modified spinel zinc orthosilicate was studied in r2SCAN, where its principal EFG component V_zz at the Si site equals 2.82 ×10²¹ V/m² and its (V_xx − V_yy)/V_zz at the Si site equals 0.12.